DFT results

Ga₄HgSb₄Se (#160), Zn_Ga center (site 4 of 4), site fraction 1/16 by r2SCAN+rVV10 (remark: doubtful: it includes the strain energy of another functional's geometry) => ΔE_sub 0.45 eV
Ag₄YMg₈ (#12), Cd_Mg center (12-fold site), site fraction 1/16 by rev-vdW-DF2 (remark: doubtful: it includes the strain energy of another functional's geometry) => ΔE_sub -0.13 eV
In₄CdP₄S (#160), Ge_In center (site 4 of 4), site fraction 1/16 by MACE-MPA-0 (machine-learned potential) => ΔE_sub 0.92 eV
InPd₉Mg₂ (#123), Sn_In center, site fraction 1/4 by r2SCAN+D3(BJ) (remark: doubtful: it includes the strain energy of another functional's geometry) => ΔE_sub -0.13 eV
Ti5MoCo4 (P4/mmm), Zr substituting for Ti (site 2 of 3), 1 in 20 by MACE-MPA-0 (machine-learned potential) => ΔE_sub 0.39 eV
CoHf₆Se₂ (#157), Te_Se center, site fraction 1/6 by rev-vdW-DF2 (remark: doubtful: it includes the strain energy of another functional's geometry) => ΔE_sub 0.87 eV
IrGe₂ (#225), Si_Ge center, site fraction 1/16 by DFT-r2SCAN => ΔE_sub -0.37 eV
GaCuPdO₄ (#74), Sn_Pd center, site fraction 1/4 by DFT-PBEsol => ΔE_sub -2.86 eV
LN-type zinc metatitanate, Sc_Zn center, site fraction 1/8 by DFT-HSE06 (remark: doubtful: it includes the strain energy of another functional's geometry) => ΔE_sub -3.74 eV
MnS (Cmc21), N substituting for S, 1 in 16 by DFT (LDA) (remark: doubtful: it includes the strain energy of another functional's geometry) => ΔE_sub 0.37 eV
GaZn₂AgSe₄ (#6), Br_Se center (next to 1 Ga and 3 Zn), site fraction 1/16 by DFT-HSE06 (remark: doubtful: it includes the strain energy of another functional's geometry) => ΔE_sub 1.13 eV
Zn₂Ni₂Ca₃Sb₄ (#164), Hg_Zn center, site fraction 1/6 by optPBE-vdW (remark: doubtful: it includes the strain energy of another functional's geometry) => ΔE_sub 0.70 eV
D022 TiAl3 (I4/mmm), Ru substituting for Al (site 2 of 2), 1 in 27 by DFT (LDA) (remark: doubtful: it includes the strain energy of another functional's geometry) => ΔE_sub 0.45 eV
Ag₃NO₃Se (#161), Ge_Se center, site fraction 1/4 by DFT (LDA) (remark: doubtful: it includes the strain energy of another functional's geometry) => ΔE_sub -2.48 eV
FeKSe₂ (#15), Ti_Fe center, site fraction 1/8 by DFT-r2SCAN => ΔE_sub -2.11 eV
Hf₄Se₇Te (#156), P_Se center (site 4 of 7), site fraction 1/21 by rev-vdW-DF2 => ΔE_sub 1.78 eV
Pd₂YLa (#123), Pt_Pd center, site fraction 1/16 by optB88-vdW (remark: doubtful: it includes the strain energy of another functional's geometry) => ΔE_sub -0.78 eV
Zn₂Hg₃Te₅ (#5), Ga_Hg center (site 2 of 2), site fraction 1/9 by MACE-MPA-0 (machine-learned potential) => ΔE_sub 0.05 eV
Pd2Cu (I4/mmm), Ag substituting for Cu, 1 in 9 by DFT-PBEsol => ΔE_sub 0.45 eV
TiZr₂Se₃Te₃ (#8), Bi_Se center (next to 3 Zr), site fraction 1/9 by DFT (LDA) (remark: doubtful: it includes the strain energy of another functional's geometry) => ΔE_sub 2.17 eV
Ga2SiS (I-42d), Ge substituting for Ga, 1 in 20 by DFT (LDA) (remark: doubtful: it includes the strain energy of another functional's geometry) => ΔE_sub 1.27 eV
Al₂CoLaMg (#123), Cu_Co center, site fraction 1/8 by DFT-HSE06 => ΔE_sub 0.69 eV
Al₂HgSeTe₃ (#1), S_Se center, site fraction 1/5 by PET-OMat-S+D3(BJ) (machine-learned potential) => ΔE_sub -0.37 eV
Zn₂Sr₂Sb₂O (#194), In_Zn center, site fraction 1/12 by r2SCAN+D3(BJ) (remark: doubtful: it includes the strain energy of another functional's geometry) => ΔE_sub 1.29 eV
NaSe2 (I-42d), Sr substituting for Na (site 1 of 2), 1 in 16 by r2SCAN+D3(BJ) => ΔE_sub -1.62 eV
CdSiAs₂ (cadmium silicon diarsenide) (#115), In_Si center, site fraction 1/8 by DFT-r2SCAN => ΔE_sub -0.68 eV